| Formula | Space group | Method | Remark | Total magnetic moment [μB/formula unit] |
|---|---|---|---|---|
| V4Fe5Ge | No. 123 | MS-B86bl | doubtful; another spin order may be lower | 3.75 |
| DyTaN2 | No. 194 | DFT-r2SCAN | 4f moments left out | 0.00 |
| IrO2 | P42/mnm | vdW-DF3-opt2 | - | 0.00 |
| NaFeO2 | C2/m | DFT-PBE | - | 0.00 |